Computed values

Task: estimate the r2SCAN result for CaFeCoSb2 (space group I-4m2, tetragonal) (remark: not the ground state).
Answer: total magnetic moment 3.58 μB per formula unit

Q: What does GAM give for Ca2MgCoS4 (space group Pmm2, orthorhombic) (remark: another spin order may be lower)?
A: The magnetic moment per formula unit is 2.22 μB.

Q: What does PBE give for Li5OBr3 (space group P4/mmm, tetragonal)?
A: The net magnetic moment is 0.00 μB/formula unit.

Task: estimate the r2SCAN result for WH (space group P63/mmc, hexagonal).
Answer: magnetic moment 0.00 μB per formula unit

Q: What does HSEsol give for Mg15SnTe8S8 (space group C2)?
A: The total spin moment per formula unit is 0.00 μB.

Task: estimate the LDA result for rutile VO2 (space group P42/mnm, tetragonal).
Answer: net magnetic moment 0.96 μB per formula unit

Task: estimate the r2SCAN result for Ba2HfRuO6 (space group Fm-3m, cubic).
Answer: net moment per formula unit 2.0 μB

Task: estimate the r²SCAN+rVV10 result for RuO3 (space group P21212, orthorhombic).
Answer: magnetic moment per formula unit 0.00 μB

Q: What does HSE06 give for Mg5ZnN4 (space group Pmmn)?
A: The total magnetic moment is 0.00 μB per formula unit.

Q: What does r2SCAN give for tetragonal CdP2?
A: The total magnetic moment per formula unit is 0.00 μB.

Q: What does PBEsol give for Ta9Nb3In5C8 (space group Pmm2, orthorhombic)?
A: The magnetic moment is 0.00 μB/formula unit.

Q: What does r2SCAN give for KRh4Zn2P2 (space group I4/mmm, tetragonal)?
A: The total spin moment per formula unit is 0.00 μB.

Q: What does r2SCAN give for YbP5 (space group P21/m, monoclinic)?
A: The magnetic moment is 0.00 μB/formula unit.

Task: estimate the HISS result for LaCu2O4 (space group I41/a, tetragonal) (remark: other calculations of this phase find no net moment).
Answer: magnetic moment per formula unit 1.00 μB

Q: What does HLE17 give for Cd2MnS3 (space group P63mc, hexagonal) (remark: not the ground state)?
A: The total spin moment per formula unit is 5.00 μB.

Q: What does PBE give for HfTaV4 (space group F-43m, cubic)?
A: The magnetic moment is 0.00 μB per formula unit.